Calculated properties

[DFT-r2SCAN] monoclinic In2TiTa2S6 (C2/m): ε2 at 0.5 eV excluding the intraband (Drude) term = 33, ε2 at 0.75 eV excluding the intraband (Drude) term = 17, ε2 at 1 eV excluding the intraband (Drude) term = 9.3, ε2 at 1.25 eV excluding the intraband (Drude) term = 8.6, ε2 at 1.5 eV excluding the intraband (Drude) term = 8.3, ε2 at 2 eV excluding the intraband (Drude) term = 8.1
[DFT-r2SCAN] tetragonal Ba2SrBN3 (P4/mmm) (remark: has imaginary modes): ε∞ = 5.37, index of refraction (n) = 2.32, birefringence = 0.545, sub-gap reflectivity R = 0.158, electronic contribution to the polarizability = 19.7 Å³ per formula unit, highest infrared-active longitudinal optical mode frequency = 1711 cm⁻¹
[DFT-r2SCAN] triclinic AgCuZn2Au2Si2Te8 (P1): modulus of elasticity in shear = 21 GPa, elastic modulus (E) = 57 GPa
[DFT-r2SCAN] a-Hf0.7Ge0.3O2/4H-SiC (remark: a learned potential made the glass): density ρ of the insulating film = 7.316 g/cm^3, ε_inf (insulator) = 3.675
[r²SCAN+rVV10] orthorhombic KAuNpS3 (Cmcm): hole mass along the a-axis = 2.4 mₑ, effective mass of holes in the c direction = 2.4 mₑ
[MEAM (force field)] cubic AlN (Fm-3m), (111)-plane biaxial strain: -1.5%: strain-induced change in total energy = 8.988 meV atom⁻¹, average in-plane stress (tensile positive) = -11.66 GPa
[DFT-r2SCAN] monoclinic Ce4Sn3Si (Pm): per-atom electron population of the occupied Sn(5p) states = 2.7, occupied Sn 5p band center relative to the Fermi level = -2.17 eV, per-atom electron population of the occupied Si(3p) states = 2.8, occupied Si 3p band center relative to the Fermi level = -2.23 eV
[Boltzmann equation in r²SCAN] tetragonal Al2SnTe (I-42d), temperature: 300: average κL (r2SCAN, 300 K) = 18.0 W/(m·K), worst-direction phonon thermal conductivity kph at 300 K (Boltzmann transport, r2SCAN) = 16.42 W/(m·K), κph anisotropy ratio (max/min, 300 K, r2SCAN-BTE) = 1.14, mean relative phonon linewidth at 300 K (BTE, r2SCAN) = 0.70 %, coherence fraction κC/(κP + κC) at 300 K from r2SCAN BTE calculations = 0.88 %
[DFT-r2SCAN] Y2Ti4Al3C3 (C2/c): bare plasma frequency ωpl = 2.42 eV, square root of the mean-square Fermi velocity = 3.04 ×10⁵ m/s, ρ0λ product = 26.3 ×10⁻¹⁶ Ω m², smallest intraband plasma frequency = 1.37 eV, Drude plasma energy (maximum over directions) = 2.87 eV, product of resistivity and electron mean free path along the most favourable axis = 18.9 ×10⁻¹⁶ Ω m²
[DFT-r2SCAN] tetragonal Ni2Pt3Cu (P4/mmm): modulus of the copper nuclear quadrupole coupling e²Qq/h = 3.21 MHz, max. NQR freq. (Cu) = 1.61 MHz
[TM] cubic MnPd2Pb (Fm-3m), (001)-plane biaxial strain: +2.4%: electronic DOS in a window of about ±0.2 eV centered on the Fermi energy = 0.485 states/eV per atom, mean carrier speed at the Fermi energy = 6.355 10⁵ m/s, spin polarization P close to the Fermi level = -11.67 %, largest local magnetic moment (spin contribution) = 4.000 Bohr magnetons, average in-plane stress (tensile positive) = 1.069 GPa
[DFT-r2SCAN] triclinic Sr8CrSn7O24 (P-1), (1 1 0) surface plane (remark: may be polar): surface energy per unit area = 1.42 J m⁻²
[DFT-HSE06] monoclinic In2S5 (C2/m): computed Eg (direct) = 2.04 eV
[DFT-r2SCAN] trigonal CaSn2S3 (P-3m1): n-type DOS effective mass = 0.27 mₑ, electron effective density of states (Nc) at 300 K = 3.6e+18 cm⁻³, energy separation between the two lowest conduction bands = 1.11 eV, mh* = 0.24 mₑ, m*_DOS,h = 0.22 mₑ, 300 K effective density of valence-band states NV = 2.6e+18 cm⁻³
[r²SCAN+rVV10] rhombohedral In2Nb3S6 (R32): relaxation strain of the exfoliated layer = 0.0 %, bulk layer spacing d = 8.11 Å, shortest interlayer contact distance d_min = 3.45 Å
[DFT-r2SCAN] Ti6Al7 (R-3m): per-atom electron population of the occupied Ti(3d) states = 2.9, occupied Ti 3d band center relative to the Fermi level = -1.23 eV, per-atom electron population of the occupied Al(3p) states = 2.5, occupied Al 3p band center relative to the Fermi level = -3.57 eV